Computed values

r2SCAN meta-GGA predicts that La2Au3Ga4Sn in P-4m2 has a DOS(EF) of 0.34 per eV per atom.
r2SCAN+rVV10 gives La3Te2S in C2/m a resistivity × MFP, worst axis of 82.7 ×10⁻¹⁶ Ω m².
r2SCAN+rVV10 predicts that a (101) slab of AgCuCdSnSe4 in I-4 (terminated by Se over Cd and, on the other side, terminated by Cu over Se and Ag) has a surface energy averaged over both terminations of 0.46 J m-2 and a mean surface stress (fxx + fyy)/2 (tension positive) of 0.1 N/m.
r2SCAN meta-GGA predicts that Ti6MoRu in I4/mmm has a CIELAB lightness of 80, a CIELAB red-green coordinate a* of -2, a CIE 1976 b* coordinate of 2 and a CIELAB chroma C* of 3.
r2SCAN meta-GGA predicts that Y6SnS4 in Cmcm has an ε2 at 3 eV excluding the intraband (Drude) term of 5.5 and an ε2 at 5 eV excluding the intraband (Drude) term of 4.6.
r2SCAN+rVV10 predicts that tetragonal CuInS2 (110)/cubic LuNiSb (110) has a work of separation of 1.52 J m-2, a minimum distance across the interface d_min of 2.29 angstrom and an interface dipole (ID) of 1.05 eV.
r2SCAN+rVV10 predicts that Fm-3m TiC(100) on Cmcm FeAl6(100) has a work of separation of 2.60 J m-2, a minimum distance across the interface d_min of 2.00 angstrom and a ΔΦ (film relative to the substrate) of 0.656 eV.
r2SCAN+rVV10 gives La14CSb8O7 in P4bm a per-atom electron population of the occupied La(5d) states of 1.6, a band center ε_5d − EF of occupied La states of -3.02 eV, a per-atom electron population of the occupied La(4f) states of 0.2, a band center ε_4f − EF of occupied La states of -2.59 eV, a per-atom electron population of the occupied C(2p) states of 3.0 and a band center ε_2p − EF of occupied C states of -1.11 eV.
r2SCAN meta-GGA predicts that V3C2 in R-3c has a formation energy from the elements of -0.57 eV atom⁻¹.
optB88-vdW gives Li2SO4·H2O in P2_1 a formation energy from the elements of -1.73 eV atom⁻¹. In experiments on it, the formation enthalpy is -411.57 kcal/mol for Li2SO4(H2O) (298 K).
r2SCAN+rVV10 gives C16H38Br2N2O2 in P-1 an energy separation between the two highest valence bands of 0.01 eV.
r2SCAN meta-GGA gives Sr7Ru4O19 in C2/m a first moment of the normalized strontium partial phonon density of states of 122 cm-1, a first moment of the normalized ruthenium partial phonon density of states of 259 cm-1 and a first moment of the normalized oxygen partial phonon density of states of 384 cm-1.
r2SCAN meta-GGA predicts that MgNi4Si2 in I4/mcm has a Vzz at the Mg nucleus of 2.87 ×10²¹ V/m², a (Vxx − Vyy)/Vzz at the Mg site of 0.00, a Mg quadrupolar coupling constant CQ (absolute value) of 13.8 MHz, a highest ν_NQR(Mg) of 4.15 MHz, a Vzz at the Ni nucleus of -4.28 ×10²¹ V/m² and a (Vxx − Vyy)/Vzz at the Ni site of 0.44.
r2SCAN meta-GGA predicts that ordered Mg0.5Zn0.25Hg0.25S0.25Se0.75 in Pm (at a pressure of 1 GPa) has a theoretical band gap of 1.36 eV.
r2SCAN meta-GGA gives Sc6HfZr3 in P21/m a net magnetization of 0.19 Bohr magnetons per atom.
DFT (PBEsol) gives Mo2RuCu in P4mm a formation energy from the elements of 0.22 eV atom⁻¹.
r2SCAN+rVV10 gives Cu (111) on β-gallia-type Ga2O3 (100) (remark: this method failed a lab check: a work of adhesion's change between two substrates) a work of separation of 0.80 J m-2, a Wad (capped at 2γ_metal) of 0.80 J m-2 and a contact angle of 125 degrees.
r2SCAN meta-GGA gives a (10-10) slab of Zr3Pt2PdZn3 in P-62m (6.2 Å thick) a surface energy γ of 2.10 J m-2.
DFT (PBEsol) gives CsAlC2S6 in R-3 (remark: doubtful) a total (electronic + ionic) dielectric constant of 10.3.
r2SCAN meta-GGA predicts that a barium dopant on a cesium site in Cs2AgF5 in P4/mmm (12.5% Ba doping) has a c-axis length of 4.261 angstrom, a ⟨d⟩ from the doped site to its 10 NNs of 2.861 angstrom and a lattice volume change on a per-atom basis of -2.071 %.
r2SCAN+U gives titanium trifluoride in Cmmm an elastic tensor component C11 of 164 GPa, an elastic tensor component C12 of 127 GPa, an elastic tensor component C13 of 19.4 GPa, an elastic tensor component C22 of 188 GPa, an elastic tensor component C23 of 20.0 GPa and an elastic tensor component C33 of 274 GPa.
r2SCAN+U predicts that SrNi2V2O8 in R-3 has a Ni quadrupolar coupling constant CQ (absolute value) of 1.17 MHz, a highest ν_NQR(Ni) of 0.586 MHz, a Vzz at the V nucleus of -0.20 ×10²¹ V/m², a (Vxx − Vyy)/Vzz at the V site of 0.00, a V quadrupolar coupling constant CQ (absolute value) of 0.254 MHz and a highest ν_NQR(V) of 0.054 MHz.
HSE06+SOC gives ordered InAs0.25P0.75 in P-43m a relaxation-time-normalized electrical conductivity of the undoped crystal at 600 K of 8.6e-05 ×10¹⁸ per Ω m s and a relaxation-time-normalized electrical conductivity of the undoped crystal at 900 K of 0.0056 ×10¹⁸ per Ω m s.
r2SCAN+SOC predicts that Ba2ZnZrS5 in Cmc2_1 (remark: The undoped crystal's own electrons and holes change the coefficient by 10 μV/K or more up to 10¹⁸ per cm³ at 900 K, and the second set's often at heavier doping and lower temperature too. Those values hang on the gap, and on giving electrons and holes the same relaxation time. r2SCAN usually makes a gap too narrow. HSE06 gives these bands a gap of 1.78 eV) has a relaxation-time-normalized electrical conductivity of the undoped crystal at 600 K of 4.7e-05 ×10¹⁸ per Ω m s and a relaxation-time-normalized electrical conductivity of the undoped crystal at 900 K of 0.0047 ×10¹⁸ per Ω m s.
HSE06 hybrid DFT predicts that CrHfVO6 in P4_2nm has a largest unsigned sphere-projected magnetic moment among chromium sites of 2.40 Bohr magnetons and a largest unsigned sphere-projected magnetic moment among vanadium sites of 0.11 Bohr magnetons.
r2SCAN+U gives Ra6PuO8 in Fm-3m a site-projected magnetic moment of Pu of 3.60 Bohr magnetons.
HSE06 hybrid DFT gives Rb3La3PuS8 in R-3m a theoretical minimum direct band gap of 2.14 eV.
r2SCAN meta-GGA predicts that RbYb(SO4)2 in P2/c has a per-atom electron population of the occupied Rb(4p) states of 6.0, a Rb 4p-band center vs. VBM (occupied states) of -7.92 eV, a per-atom electron population of the occupied Yb(5d) states of 1.2, an Yb 5d-band center vs. VBM (occupied states) of -4.33 eV, a per-atom electron population of the occupied Yb(4f) states of 13.1 and an Yb 4f-band center vs. VBM (occupied states) of -1.35 eV.
r2SCAN+rVV10 predicts that palmierite-type Ba3V2O8 (0001)/perovskite SrBiO3 (011) has a work of separation of 1.10 J m-2, a minimum distance across the interface d_min of 2.50 angstrom and an interface dipole (ID) of -0.982 eV.
r2SCAN+SOC gives holes in the valence band of BaNiO3-type barium titanium sulfide (remark: The undoped crystal's own electrons and holes change the coefficient by 10 μV/K or more up to 10²⁰ per cm³ at 300 K, up to 10²⁰ at 600 K and up to 10²¹ at 900 K, and the second set's often at heavier doping and lower temperature too. Those values, of which some even have their sign reversed, hang on the overlap, and on giving electrons and holes the same relaxation time. r2SCAN can close a real gap. HSE06 gives these bands a gap of 0.17 eV) a largest ratio of power factor to scattering time at 300 K of 15 ×10¹⁰ W/(m K² s), a largest ratio of power factor to scattering time at 600 K of 48 ×10¹⁰ W/(m K² s) and a largest ratio of power factor to scattering time at 900 K of 69 ×10¹⁰ W/(m K² s).
r2SCAN meta-GGA gives RbPdH2F8 in P-1 a site-projected magnetic moment of Pd of 0.37 Bohr magnetons.
r2SCAN+rVV10 predicts that Ca2Rh in I4/mmm has a Vzz at the Ca nucleus of -0.06 ×10²¹ V/m², a (Vxx − Vyy)/Vzz at the Ca site of 0.00, a Ca quadrupolar coupling constant CQ (absolute value) of 0.062 MHz, a highest ν_NQR(Ca) of 0.013 MHz, a Vzz at the Rh nucleus of 5.37 ×10²¹ V/m² and a (Vxx − Vyy)/Vzz at the Rh site of 0.00.